zircon-type yttrium chromate(V) by r2SCAN -> energy of formation -2.83 eV/atom
Hf₇Ni₃ (P6₃mc) by r2SCAN -> mean Bader charge (Hf) 0.93 e, mean Bader charge (Ni) -2.18 e
Hf2CoZn (P4/mmm) by r2SCAN -> reflectance (450 nm) 49 %, reflectance (550 nm) 48 %, reflectance (633 nm) 53 %, reflectance (650 nm) 54 %
AgCuS (Pnma) by r2SCAN shifted to the HSE06 gap -> refractive index at long wavelengths 3.07, electronic permittivity 9.45, refractive index at 589 nm 3.35, birefringence at long wavelengths 0.327, birefringence at 589 nm 0.443, onset of direct absorption at 1 per μm 1.36 eV
Nb₃Mn₂C (P4₁32), double counting: fixed, bands: r2scan, kelvin: 600 by r2SCAN+DMFT at 600 K with a fixed double counting -> magnetic ions' share of the states at the poorer edge of the gap by DMFT, taken as 0 if there is no gap or a wide band sets it 0.00 %
Cu₁₅Si₄ (I-43d) by r2SCAN -> highest mode slope 3.5 cm-1/GPa, highest mode Gruneisen parameter 1.76, least Gruneisen parameter of modes from 50 cm-1 1.76, bulk modulus 163 GPa
MgAuAs (Pnma), (111) surface by r2SCAN+rVV10 -> surface energy 0.55 J/m2
BaGeP (P-6m2) by HSE06 -> volume 27.2 Å³/atom
NbIrAl2 (P4/mmm) by LDA -> density of states within about 0.2 eV of the Fermi level 0.282 states/eV per atom, mean Fermi velocity 6.278 10⁵ m/s, shear modulus (Hill average) 97.97 GPa, Young's modulus (Hill average) 252.0 GPa, elastic constant C11 357.8 GPa, elastic constant C12 108.0 GPa
CaAc₂TlN (P4/mmm) by r2SCAN+rVV10 -> states at Fermi level with spin-orbit coupling 0.23 per eV per atom
Na2PtC2 (P-3m1), at 300 K by r2SCAN -> cubic forces at classical thermal displacements percent of harmonic 17, four phonon percent of heat carrying phonons scattering 18, tunnelling percent of conductivity 2
KNaLaTaO₅ (P4/nmm), Mo at the Ta position (Mo_{Ta}), substituted fraction x = 1/4 by PBEsol+SOC -> net spin moment of the cell 0.991 μB, largest spin moment on one atom 0.751 μB, largest orbital moment on one atom, in size 0.046 μB
Sr₂InSn₅ (Immm) by r2SCAN -> states at Fermi level with spin-orbit coupling 0.44 per eV per atom
La₃Rh₂Sn₄ (C2/m) by r2SCAN -> reflectance (450 nm) 44 %, reflectance (550 nm) 47 %, reflectance (633 nm) 47 %, reflectance (650 nm) 47 %
Pt₂Te₂Se (R-3m) by r2SCAN+rVV10 -> resistivity times mean free path along worst axis 55.5 ×10⁻¹⁶ Ω m²
MoO3 (Pna21), S on O's site, site 4a at 0.2 0.29 0.46, in the growth that favours it most by r2SCAN with HSE06 band edges (remark: further charges may be stable) -> formation energy with Fermi level at valence band top (charge +4) -5.94 eV, formation energy with Fermi level at valence band top (charge +3) -3.60 eV, formation energy with Fermi level at valence band top (charge +2) -1.20 eV, formation energy with Fermi level at valence band top (charge +1) 1.14 eV, formation energy with Fermi level at valence band top (charge 0) 3.56 eV, formation energy with Fermi level at valence band top (charge -1) 6.79 eV